Simulation summary

formula & symmetry & case & functional & remark & result \\
\hline
ordered In$_{0.5}$Ga$_{1.5}$O$_3$ & P-1 & Mg on the Ga site (Mg$_{\mathrm{Ga}}$), most favourable growth environment for this defect, position 2i, (x, y, z) = (0.42, 0.69, 0.82) & r2SCAN with HSE06 band edges & - & formation energy with Fermi level in mid gap 1.22 eV \\
amorphous Ge34Sb34Se32 & - & - & r2SCAN+rVV10 & a learned potential made the glass & density 5.39 g/cm³ \\
ScTiRh2 & P4/mmm & - & r²SCAN & - & resistivity times mean free path along worst axis 12.3 ×10⁻¹⁶ Ω m² \\
La$_4$Ag$_3$Zn$_2$ & P-3m1 & - & r²SCAN & - & states at the Fermi level per eV per atom of its element (La 5d) 1.15; states at the Fermi level per eV per atom of its element (La 4f) 0.13; states at the Fermi level per eV per atom of its element (Ag 4d) 0.068; states at the Fermi level per eV per atom of its element (Zn 3d) 0.014 \\
SrCuScS$_3$ & P2$_1$/m & - & r²SCAN & - & formation energy -1.8 eV/atom \\
AuSb2Se & C2/m & - & r²SCAN & - & absorption of a small sphere in water (400 to 700 nm) 8.5 μm²/μm³; absorption of a small sphere in water (700 to 1350 nm) 1.4 μm²/μm³ \\
Ti$_4$Rh$_5$Cu & P4/mmm & - & r²SCAN & - & permittivity at 633 nm (ε1) 10; permittivity at 633 nm (ε2) 22 \\
Y$_2$ReRu$_2$ & Immm & - & GGA-PBEsol & without LO-TO splitting & highest zone-center phonon 219 cm-1 \\